Calculated properties

tetragonal terbium orthophosphate, temperature: 600 K by r²SCAN -> median free path (heat carriers) 33 nm, median speed (heat carriers) 3.5 km/s, median lifetime (heat carriers) 9.0 ps
La2N2S (C2/c), at 600 K by r²SCAN -> median free path (heat carriers) 13 nm, median speed (heat carriers) 2.6 km/s, median lifetime (heat carriers) 4.4 ps
Li4TaNb3O12 (R3), at 600 K by r²SCAN -> median free path (heat carriers) 8.5 nm, median speed (heat carriers) 3.4 km/s, median lifetime (heat carriers) 2.2 ps
rhombohedral NiMnTi2O6 (R3, No. 146), temperature: 600 K by r2SCAN+U -> median free path (heat carriers) 23 nm, median speed (heat carriers) 3.9 km/s, median lifetime (heat carriers) 4.6 ps
orthorhombic Zn2AlO2N (Cmc21, No. 36), temperature: 300 K by r²SCAN -> median free path (heat carriers) 240 nm, median speed (heat carriers) 3.3 km/s, median lifetime (heat carriers) 56 ps
monoclinic CuGeS3 (P21/m, No. 11), temperature: 600 K by r2SCAN+rVV10 -> median free path (heat carriers) 10 nm, median speed (heat carriers) 2.5 km/s, median lifetime (heat carriers) 3.8 ps
Cr2O5 (Pmmn), at 300 K by r2SCAN+U+rVV10 -> median free path (heat carriers) 21 nm, median speed (heat carriers) 3.0 km/s, median lifetime (heat carriers) 6.4 ps
monoclinic La2B8O15 (P2/c, No. 13), temperature: 600 K by r²SCAN -> median free path (heat carriers) 3.6 nm, median speed (heat carriers) 2.6 km/s, median lifetime (heat carriers) 1.8 ps
orthorhombic SrB4S7 (Pmn21, No. 31), temperature: 600 K by r²SCAN -> median free path (heat carriers) 4.3 nm, median speed (heat carriers) 2.7 km/s, median lifetime (heat carriers) 1.8 ps
triclinic BaGa2SiS6 (P1, No. 1), temperature: 600 K by r²SCAN -> median free path (heat carriers) 8.1 nm, median speed (heat carriers) 2.1 km/s, median lifetime (heat carriers) 3.4 ps
rhombohedral In2AlMoO6 (R3, No. 146), temperature: 300 K by r2SCAN+U -> median free path (heat carriers) 110 nm, median speed (heat carriers) 3.6 km/s, median lifetime (heat carriers) 24 ps
orthorhombic YAsTe (Pnma, No. 62), temperature: 300 K by r2SCAN+rVV10 -> median free path (heat carriers) 29 nm, median speed (heat carriers) 2.3 km/s, median lifetime (heat carriers) 12 ps
tetragonal BaNdCuO2(BO3) (P4bm, No. 100), temperature: 300 K by r²SCAN -> median free path (heat carriers) 19 nm, median speed (heat carriers) 2.7 km/s, median lifetime (heat carriers) 6.8 ps
CaFe2O4-type BaGd2O4, temperature: 300 K by r²SCAN -> median free path (heat carriers) 29 nm, median speed (heat carriers) 2.4 km/s, median lifetime (heat carriers) 11 ps
monoclinic Ca2SiF8 (C2/m, No. 12), temperature: 600 K by r²SCAN -> median free path (heat carriers) 3.3 nm, median speed (heat carriers) 3.1 km/s, median lifetime (heat carriers) 0.94 ps
ScGa2MoO6 (C2/c), at 300 K by r2SCAN+U -> median free path (heat carriers) 140 nm, median speed (heat carriers) 3.4 km/s, median lifetime (heat carriers) 36 ps
orthorhombic SnB4S7 (Pmn21, No. 31), temperature: 600 K by r²SCAN -> median free path (heat carriers) 6.1 nm, median speed (heat carriers) 2.6 km/s, median lifetime (heat carriers) 3.7 ps
CuCoPtS4 (Imma), at 600 K by r²SCAN -> median free path (heat carriers) 75 nm, median speed (heat carriers) 2.9 km/s, median lifetime (heat carriers) 25 ps
orthorhombic IGZO (Cmcm, No. 63), temperature: 300 K by r²SCAN -> median free path (heat carriers) 81 nm, median speed (heat carriers) 3.2 km/s, median lifetime (heat carriers) 23 ps
cubic Na4Al3Ge3O12Cl (P-43n, No. 218), temperature: 300 K by r²SCAN -> median free path (heat carriers) 100 nm, median speed (heat carriers) 2.7 km/s, median lifetime (heat carriers) 25 ps
tetragonal Mg4MnSe5 (I-4, No. 82), temperature: 300 K by r2SCAN+rVV10 -> median free path (heat carriers) 180 nm, median speed (heat carriers) 2.5 km/s, median lifetime (heat carriers) 69 ps
Ta5N6 (P63/mcm), at 600 K by r²SCAN -> median free path (heat carriers) 16 nm, median speed (heat carriers) 2.5 km/s, median lifetime (heat carriers) 7.4 ps
orthorhombic tantalum oxide trifluoride (Cmcm, No. 63), temperature: 300 K by r2SCAN+rVV10 -> median free path (heat carriers) 15 nm, median speed (heat carriers) 4.2 km/s, median lifetime (heat carriers) 3.2 ps
hexagonal WMo3Te2Se6 (P-6m2, No. 187), temperature: 300 K by r2SCAN+rVV10 -> median free path (heat carriers) 120 nm, median speed (heat carriers) 2.6 km/s, median lifetime (heat carriers) 40 ps